Calculated properties

Compound	Symmetry	Functional	Result
tetragonal W4GeSi	I422	DFT-r2SCAN	unit-cell volume 177.8 Å³; number of formula units Z 2; volume per atom 14.82 Å³
trigonal Ti18Li8N27	P-31m	DFT-r2SCAN	unit-cell volume (53 atoms) 521.0 Å³
tetragonal Ca6PSbCl6	P4/mmm	DFT-PBE	unit cell volume (Z = 1) 400.7 Å³
cubic Np3AgTl4O12	Im-3m	r2SCAN+U	conventional cell volume 638.4 Å³; number of atoms in the cell 40; volume per atom 15.96 Å³
tetragonal Cu2BaPI	I4mm	DFT-PBE	unit cell volume (10 atoms) 255.3 Å³
tetragonal Cs2TeCl4IBr	I4mm	r2SCAN+D3(BJ)-ATM	cell volume V (18 atoms) 633.5 Å³; volume per atom 35.19 Å³
tetragonal PdSe (palladium(II) selenide)	P42/mmc	DFT-r2SCAN	conventional cell volume (4 atoms) 87.49 Å³
tetragonal AuCoLa2C	P4/mmm	optB88-vdW	unit cell volume 105.0 Å³; number of formula units Z 1
monoclinic CoSc4Sb	C2/c	DFT-PBEsol	volume of the conventional unit cell (24 atoms) 502.8 Å³
tetragonal AcOBr (actinium oxybromide)	P4/nmm	DFT-r2SCAN	unit-cell volume 141.0 Å³; number of atoms in the cell 6
tetragonal ScTaO4 (scandium tantalate)	P-4m2	DFT-PBE	volume of the unit cell 64.15 Å³; number of atoms in the cell 6; volume per atom 10.69 Å³
La18InSn4VO36	P3	DFT-r2SCAN	volume of the unit cell 1039 Å³; number of atoms in the cell 60; volume per atom 17.32 Å³
orthorhombic Rb4HI2Cl	Cmmm	DFT-PBEsol	volume of the conventional unit cell (16 atoms) 682.4 Å³
AlVO4	F-43m	DFT-PBEsol	unit-cell volume (Z = 4) 506.3 Å³; volume per atom 21.10 Å³
tetragonal TiSc4N4	I4/m	DFT-r2SCAN	unit-cell volume 221.5 Å³; number of atoms in the cell 18
monoclinic CoIrGeSi	P21	DFT-PBE	unit cell volume 104.5 Å³; number of atoms in the cell 8
rhombohedral ordered Mg0.25Cd0.75S0.5Se0.5	R3m	DFT-HSE06	conventional cell volume (hexagonal axes) 636.4 Å³; number of atoms in the cell 24
orthorhombic SbICl2	Pnma	r2SCAN+D4	unit cell volume 547.2 Å³; number of formula units Z 4
cubic Ga5CuO8	F-43m	DFT-PBEsol	unit cell volume 580.2 Å³; number of atoms in the cell 56
trigonal AlBaAs2O8	P-3m1	SCAN+rVV10	unit-cell volume 175.8 Å³; number of atoms in the cell 12
tetragonal TlLi2PO4	I-42m	DFT-HSE06	cell volume V (16 atoms) 202.2 Å³; volume per atom 12.64 Å³
In3GaTe3Se	P1	PET-MAD-S 1.6 (machine-learned potential)	unit cell volume 223.2 Å³; number of formula units Z 1
ilmenite-type ZnSiO3	R-3	r2SCAN+rVV10	unit cell volume (hexagonal axes) 267.0 Å³; number of atoms in the cell 30; volume per atom 8.900 Å³
cubic Al12Fe	Im-3	DFT-r2SCAN	unit cell volume 409.5 Å³; number of atoms in the cell 26; volume per atom 15.75 Å³